1. monoclinic FeAgF5 [C2/c]: r²SCAN+U magnetic polarization J 0.46 T
2. rhombohedral Sc3LaNa4Se8 [R-3m]: r2SCAN in-plane (ab) electron effective mass 0.73 mₑ, c-axis electron effective mass 1.4 mₑ
3. orthorhombic Zn3Sr2Ge [Pmm2]: PET-OMat-S (machine-learned potential) formation enthalpy -0.37 eV atom⁻¹
4. rhombohedral BiAlZn2O6 [R3]: PBEsol+D3 calculated Eg (direct) 1.004 eV
5. rhombohedral SnAu2Ba [R-3m]: r2SCAN mean atomic volume 27.9 Å³ per atom
6. Ca4VF10 [C2/m], at 300 K: r²SCAN+U phonon frequency below which 50% of the heat is carried for a grain size of 100 nm 108 cm⁻¹, phonon frequency below which 90% of the heat is carried for a grain size of 100 nm 268 cm⁻¹
7. Sr4Au2N [I4/mmm]: optB88-vdW (remark: doubtful: it includes the strain energy of another functional's geometry) formation enthalpy -0.78 eV atom⁻¹
8. triclinic TiAgF6 [P-1]: r2SCAN maximum local spin magnetic moment μ_spin within a sphere 0.61 Bohr magnetons
9. amorphous C66B34 (2.006 g/cm3): r²SCAN+rVV10 (remark: a learned potential made the glass) cv (harmonic, 100 K) 0.176 J/g·K, cv (harmonic, 150 K) 0.360 J/g·K, cv (harmonic, 200 K) 0.558 J/g·K, cv (harmonic, 250 K) 0.751 J/g·K, cv (harmonic, 300 K) 0.929 J/g·K, cv (harmonic, 400 K) 1.23 J/g·K
10. BBi [F-43m]: r²SCAN+rVV10 total magnetic moment per atom 0.00 μ_B/atom
11. monoclinic Ca5GeSe6 [C2/m], valence-band holes: HSE06 with spin–orbit coupling Seebeck coefficient (1e+18 cm⁻³ doping, 600 K) 723 μV/K, Seebeck coefficient (1e+19 cm⁻³ doping, 600 K) 525 μV/K, Seebeck coefficient (1e+20 cm⁻³ doping, 600 K) 328 μV/K, Seebeck coefficient (1e+21 cm⁻³ doping, 600 K) 141 μV/K
12. Ta3Si [P42/n]: PBEsol room-temperature resistivity 130.0 uOhm cm
13. hexagonal VHfSr2C2N2 [P63/mmc]: r2SCAN bulk modulus B 151 GPa
14. monoclinic SbTeSe4 [P2/m]: r²SCAN+rVV10 (remark: metallic, and in good metals electrons carry most of the heat) bulk-to-shear modulus ratio 2.30, longitudinal wave velocity 3.03 km/s, transverse speed of sound 1.59 km/s, Debye sound velocity vD 1.78 km/s, θD 176 K, minimal lattice thermal conductivity (k_min) 0.38 W/(m·K)
15. K2Zr(NH2)6 [R-3c]: r2SCAN vibrational free energy F_vib at T = 50 K 200 meV per atom, vibrational free energy F_vib at T = 100 K 198 meV per atom, vibrational free energy F_vib at T = 200 K 190 meV per atom, vibrational free energy F_vib at T = 298 K 176 meV per atom, vibrational free energy F_vib at T = 600 K 110 meV per atom, vibrational free energy F_vib at T = 1000 K -19 meV per atom
16. orthorhombic CaH2F4 [Fddd]: r2SCAN specific heat at constant volume at 298 K 0.943 J/g·K
17. triclinic Hf3CeO8 [P1]: r2SCAN Fröhlich coupling constant α for holes 3.75, polaron binding energy for holes 269 meV, mean energy of the longitudinal polar phonons 68 meV
18. NbV2Pd3 [P4/mmm]: PBEsol lowest optical phonon frequency at Γ (imaginary shown as negative) 86.68 cm⁻¹, ρab (phonon-limited, 300 K) 18.49 uOhm cm, e-ph resistivity at room temperature (I ∥ c) 18.04 uOhm cm, e-ph coupling constant 0.479, mean free path le of conduction electrons at room temperature 4.680 nm
19. cubic In2O3, H–Mo defect pair (H_i–Mo_In): r2SCAN pair binding energy (positive means attraction) for Mo_In^••• + H_i^• ⇌ (Mo_In–H_i)^•••• -0.87 eV, pair binding energy (positive means attraction) for Mo_In^•• + H_i^• ⇌ (Mo_In–H_i)^••• -0.59 eV, pair binding energy (positive means attraction) for Mo_In^• + H_i^• ⇌ (Mo_In–H_i)^•• -0.27 eV
20. Ti3GeO8 [P-4m2]: r2SCAN density 2.039 g/cc, mean NN distance 1.774 Å, cell length a 5.831 Å, c 8.248 Å, mean nearest-neighbour (NN) distance of titanium for a coordination number of 4 1.803 Å, mean nearest-neighbour (NN) distance of germanium for a coordination number of 4 1.734 Å
21. orthorhombic Cr2AcYO8 [F222]: r²SCAN+U effective mass of electrons 4.80 mₑ
22. cubic ZrN (100) on top of cubic ZnSe (110): r²SCAN+rVV10 (remark: this method failed a lab check: work of separation) interface separation energy 1.00 J/m^2
23. CaRhN [P4/mmm]: r2SCAN absorption cross section per unit volume of a small sphere in water from 400 to 700 nm 22 μm²/μm³, absorption cross section per unit volume of a small sphere in water from 700 to 1350 nm 4.6 μm²/μm³
24. tetragonal Mn2CdO4 [I41/amd]: r²SCAN+U effective mass of electrons 1.10 mₑ